Computed values

RuGa2 in Fddd / r²SCAN + SOC (remark: The undoped crystal's own electrons and holes change the coefficient by 10 μV/K or more up to 10¹⁹ per cm³ at 600 K and up to 10¹⁹ at 900 K, and the second set's often at heavier doping and lower temperature too. Those values hang on the gap, and on giving electrons and holes the same relaxation time. HSE06 gives these bands a gap of 0.59 eV) / S (undoped, 300 K): 344 μV K⁻¹ / S (undoped, 600 K): 177 μV K⁻¹ / S (undoped, 900 K): 140 μV K⁻¹
InSe2 in C2/m / HSE06 + SOC / S (undoped, highest-σ direction, 900 K): 36 μV K⁻¹ / undoped Seebeck coefficient along the second-best conducting direction at 600 K: -676 μV K⁻¹ / undoped Seebeck coefficient along the second-best conducting direction at 900 K: -499 μV K⁻¹ / undoped Seebeck coefficient along the third-best conducting direction at 600 K: -574 μV K⁻¹ / undoped Seebeck coefficient along the third-best conducting direction at 900 K: -416 μV K⁻¹
Sr5Sn3 in I4/mcm / r²SCAN + SOC (remark: The undoped crystal's own electrons and holes change the coefficient by 10 μV/K or more up to 10²¹ per cm³ at 300 K, up to 10²¹ at 600 K and up to 10²¹ at 900 K, and the second set's often at heavier doping and lower temperature too. Those values, of which some even have their sign reversed, hang on the overlap, and on giving electrons and holes the same relaxation time. r2SCAN can close a real gap. HSE06 gives these bands no gap) / S (undoped, 300 K): -9 μV K⁻¹ / S (undoped, 600 K): -47 μV K⁻¹ / S (undoped, 900 K): -66 μV K⁻¹
AgCuGeSe3 in Cc / r²SCAN + SOC (remark: The undoped crystal's own electrons and holes change the coefficient by 10 μV/K or more up to 10¹⁹ per cm³ at 300 K, up to 10²⁰ at 600 K and up to 10²⁰ at 900 K, and the second set's often at heavier doping and lower temperature too. Those values, of which some even have their sign reversed, hang on the gap, and on giving electrons and holes the same relaxation time. r2SCAN usually makes a gap too narrow. HSE06 gives these bands a gap of 0.41 eV) / S (undoped, highest-σ direction, 300 K): -9 μV K⁻¹ / S (undoped, highest-σ direction, 600 K): -3 μV K⁻¹ / S (undoped, highest-σ direction, 900 K): -38 μV K⁻¹ / undoped Seebeck coefficient along the second-best conducting direction at 300 K: -114 μV K⁻¹ / undoped Seebeck coefficient along the second-best conducting direction at 600 K: -104 μV K⁻¹ / undoped Seebeck coefficient along the second-best conducting direction at 900 K: -83 μV K⁻¹